Computed values

[r2SCAN+rVV10] RbTbGeBr6 [P312, no. 149]: hole effective mass m_h* in the (001) plane = 7.0 m_e, m_h* along c = 9.1 m_e
[r²SCAN] In2IrO6 [P4_2/mnm, no. 136]: hole effective mass m_h* in the (001) plane = 4.6 m_e, m_h* along c = 1.5 m_e
[r²SCAN] KCu2(SeO4)2(OH)2 [C2/m, no. 12]: effective hole mass parallel to b = 3.3 m_e, m_h* (4° from c) = 6.2 m_e
[r²SCAN] Ca(PF6)F [P-1, no. 2]: effective hole mass parallel to a = 8.6 m_e
[r²SCAN] CsAuH4 [C2/c, no. 15]: hole effective mass m_h* at 8° from the (100) normal = 0.69 m_e, m_h* (8° from c) = 2.2 m_e, effective hole mass parallel to b = 2.4 m_e
[r2SCAN+U] TlFe(PO4)2 [C2/m, no. 12]: hole effective mass m_h* at 18° from the (100) normal = 1.4 m_e, m_h* (18° from c) = 1.9 m_e, effective hole mass parallel to b = 2.9 m_e
[r²SCAN] CsSrVO4 [P2_1/m, no. 11]: effective hole mass parallel to b = 12 m_e, hole effective mass m_h* at 3° from the (100) normal = 15 m_e, m_h* (3° from c) = 34 m_e
[r2SCAN+rVV10] PbNdInCl6 [P-31c, no. 163]: hole effective mass m_h* in the (001) plane = 1.5 m_e, m_h* along c = 26 m_e
[r²SCAN] ScVNi2Sn2 [Pmn2_1, no. 31]: effective hole mass parallel to a = 0.84 m_e, m_h* along c = 1.7 m_e, effective hole mass parallel to b = 6.6 m_e
[r2SCAN+U] TlBi2NiO6 [R3, no. 146]: hole effective mass m_h* in the (001) plane = 3.9 m_e, m_h* along c = 9.4 m_e
[r2SCAN+rVV10] K3TaPoSe3 [R3m, no. 160]: hole effective mass m_h* in the (001) plane = 2.4 m_e, m_h* along c = 0.90 m_e
[r2SCAN+rVV10] Ba11InSb9 [Iba2, no. 45]: effective hole mass parallel to a = 0.23 m_e, m_h* along c = 0.52 m_e, effective hole mass parallel to b = 0.75 m_e
[r²SCAN] LaAgAsF [P4/nmm, no. 129]: hole effective mass m_h* in the (001) plane = 0.22 m_e, m_h* along c = 3.4 m_e